{"formula": "cubic Ba2FeSbO6", "sg": "Fm-3m, no. 225", "xc": "r2SCAN+U", "bulk modulus divided by modulus of rigidity": 1.69, "compressional wave velocity [km/s]": 6.42, "shear wave velocity [km/s]": 3.69, "vm [km/s]": 4.10, "Debye temperature [K]": 515, "minimum lattice thermal conductivity κ_min [W/(m·K)]": 1.4}
{"formula": "tetragonal YCu8Al4", "sg": "I4/mmm, no. 139", "xc": "r2SCAN meta-GGA", "interband ε2 at 3 eV": 13, "interband ε2 at 5 eV": 7.1}
{"formula": "Sc2AsSe", "sg": "R-3m", "case": "(11-20) surface, 3.8 Å film", "xc": "HSE06 hybrid DFT", "density of states N(E) averaged over approximately EF ± 0.2 eV [states/eV per atom]": 0.551}
{"formula": "tetragonal Ta3Ir4Al", "sg": "P4/mmm, no. 123", "xc": "r2SCAN meta-GGA", "Fermi-level DOS including spin-orbit effects [per eV per atom]": 0.58, "atomisation energy per atom including spin-orbit effects [eV per atom]": 7.23}
{"formula": "La3Pd3Te4", "sg": "I-43d", "xc": "r2SCAN+rVV10", "computed bandgap [eV]": 0.00}
{"formula": "I41/amd Mg2NF(001) on P42/nmc ZrO2(001)", "xc": "r2SCAN+rVV10", "work of separation per unit area [J/m^2]": 0.84, "shortest nearest-neighbor distance across the interface [Å]": 2.05, "interface dipole Δ [eV]": -0.57}
{"formula": "Ag3CuF7", "sg": "Cm", "xc": "r2SCAN meta-GGA", "V/N [Å^3/atom]": 13.5}
{"formula": "Zn2(BO3)(OH)", "sg": "P21", "case": "holes", "xc": "r2SCAN + spin-orbit coupling", "Seebeck coefficient at 300 K and a carrier concentration of 1e+18 cm⁻³ [uV/K]": 738, "Seebeck coefficient at 300 K and a carrier concentration of 1e+19 cm⁻³ [uV/K]": 539, "Seebeck coefficient at 300 K and a carrier concentration of 1e+20 cm⁻³ [uV/K]": 341, "Seebeck coefficient at 300 K and a carrier concentration of 1e+21 cm⁻³ [uV/K]": 146}
{"formula": "Ga5Al2Sb7", "sg": "I-4m2", "case": "-2.4% uniaxial strain along [001]", "xc": "r2SCAN meta-GGA", "computed bandgap [eV]": 0.63}
{"formula": "triclinic C6H24Ba2N2NiO24", "sg": "P-1, no. 2", "xc": "r2SCAN+U+rVV10", "hole mass mh at 20 degrees from [101] [m_0]": 7.1, "hole mass mh at 3 degrees from [10−1] [m_0]": 20}
{"formula": "rhombohedral MoRuCoAl9", "sg": "R3, no. 146", "case": "substitutional Ni impurity at the Co site (Ni_Co), 1 in 4", "xc": "r2SCAN+rVV10", "remark": "doubtful", "total spin moment per cell [μB]": 4.018}
{"formula": "Sr3Cl2F4", "sg": "I4/mmm", "case": "(001) surface", "xc": "r2SCAN meta-GGA", "surface IP [eV]": 8.05}
{"formula": "rhombohedral Cu2HfBr6", "sg": "R-3, no. 148", "xc": "r2SCAN+rVV10", "electron effective mass in the ab plane [m_0]": 0.86, "effective mass of electrons along the crystallographic c axis [m_0]": 1.2}
{"formula": "cubic Hf3N4", "sg": "I-43d", "case": "(321) surface", "xc": "r2SCAN meta-GGA", "surface energy γ [J/m^2]": 2.10}
{"formula": "rhombohedral Cd4Mg3Se2Te5", "sg": "R3m, no. 160", "case": "on the lattice of Hg4Mg3Se2Te5", "xc": "PET-MAD-S 1.6+D3(BJ) (machine-learned potential)", "lowest zone-center optical phonon frequency (negative if imaginary) [1/cm]": 17.27}
{"formula": "NaMgScCl6", "sg": "P-31c", "xc": "r2SCAN meta-GGA", "r2SCAN band gap without spin-orbit coupling [eV]": 4.40}
{"formula": "monoclinic RbBSe3", "sg": "P21/c, no. 14", "case": "substitutional S impurity at the Se site (S_Se), site 4e at 0.04 0.69 0.86, in the growth that favours it most", "xc": "r2SCAN+rVV10 with HSE06 band edges", "remark": "further charges may be stable", "formation energy with the Fermi level at midgap [eV]": 0.02}
{"formula": "tetragonal Ba4Ga4SnSe12", "sg": "P-421c, no. 114", "xc": "r2SCAN+rVV10", "E_hull [meV per atom]": 0.0, "cohesive energy of the solid [eV per atom]": 4.11, "calculated density [g/cc]": 5.20, "SOC-corrected formation energy [eV per atom]": -1.393, "measured": "density 5.221 g/cm³ (tetragonal, calculated from X-ray cell)"}
{"formula": "monoclinic SrMg9Zn3", "sg": "C2/m, no. 12", "xc": "r2SCAN meta-GGA", "plasma energy [eV]": 4.71, "r.m.s. Fermi speed [×10⁵ m/s]": 7.10, "ρλ [×10⁻¹⁶ Ω m²]": 17.1, "minimum plasma energy ħω_p [eV]": 4.23, "Drude plasma energy (maximum over directions) [eV]": 5.39, "resistivity × MFP along the best axis [×10⁻¹⁶ Ω m²]": 14.0}
{"formula": "tetragonal vanadium phosphide", "sg": "I41md, no. 109", "xc": "r2SCAN meta-GGA", "lowest zone-center optical phonon frequency (negative if imaginary) [1/cm]": 230.2}
{"formula": "trigonal CsKHgF6", "sg": "P3m1, no. 156", "xc": "r2SCAN meta-GGA", "magnetization M [μ_B/atom]": 0.00}
{"formula": "monoclinic Zr3CoGe3", "sg": "C2/m, no. 12", "xc": "r2SCAN meta-GGA", "magnetization M [μ_B/atom]": 0.00}
{"formula": "orthorhombic Ag3TaTe2Se2", "sg": "Cmm2, no. 35", "xc": "r2SCAN+rVV10", "V/N [Å^3/atom]": 30.5}
{"formula": "trigonal MgZnTe2", "sg": "P3m1, no. 156", "xc": "r2SCAN+rVV10", "V/N [Å^3/atom]": 30.8}
{"formula": "(011) orthorhombic nickel germanide surface", "case": "top layer Ge, then Ni", "xc": "r2SCAN meta-GGA", "tensile surface stress τ averaged over in-plane directions [N/m]": 0.5}
{"formula": "rhombohedral Ca2Pd3Ge", "sg": "R-3m, no. 166", "xc": "r2SCAN meta-GGA", "elastic shear modulus [GPa]": 36, "E-modulus [GPa]": 97}
{"formula": "YPdP", "sg": "Pnma", "xc": "r2SCAN meta-GGA", "E_f [eV per atom]": -1.38}
{"formula": "tetragonal Y2RuZn", "sg": "P4/mmm, no. 123", "xc": "r2SCAN meta-GGA", "unscreened free-carrier plasma energy ħω_p [eV]": 5.08, "lowest bare plasma energy over all polarisations [eV]": 5.03, "lowest plasmon excitation energy [eV]": 12.34, "plasmonic quality factor −ε1/ε2 at 633 nm": 0.04, "solar-weighted absorptance of an optically thick sample [%]": 43, "VLT (10 nm film) [%]": 30}
{"formula": "α′-Ag3In", "sg": "Pm-3m", "case": "+1% uniaxial strain along [111], other dimensions held", "xc": "BEEF-vdW", "remark": "doubtful: the k-mesh, or the interpolation on it, may be too coarse", "ΔE vs. the undeformed cell [meV per atom]": 0.349, "uniaxial stress (tension positive) [GPa]": 0.717}
{"formula": "triclinic C12H12BIN2O3", "sg": "P-1, no. 2", "xc": "r2SCAN+rVV10", "C 2p electron count per atom (filled states)": 2.8, "barycentre of the filled part of the C 2p band referenced to the valence band edge Ev [eV]": -4.78, "H 1s electron count per atom (filled states)": 0.6, "barycentre of the filled part of the H 1s band referenced to the valence band edge Ev [eV]": -6.24, "B 2p electron count per atom (filled states)": 1.3, "barycentre of the filled part of the B 2p band referenced to the valence band edge Ev [eV]": -4.81}
{"formula": "rhombohedral Hf3GeC2", "sg": "R-3m, no. 166", "xc": "r2SCAN meta-GGA", "calculated density [g/cc]": 11.87, "formation energy with respect to competing phases [meV per atom]": 13, "cohesive energy of the solid [eV per atom]": 7.34, "DOS(EF) [per eV per atom]": 0.28}
{"formula": "tetragonal VRhPt2", "sg": "P4/mmm, no. 123", "xc": "r2SCAN meta-GGA", "elastic constant C11 [GPa]": 389, "elastic constant C12 [GPa]": 199, "elastic constant C13 [GPa]": 185, "elastic constant C33 [GPa]": 379, "elastic constant C44 [GPa]": 161, "elastic constant C66 [GPa]": 167}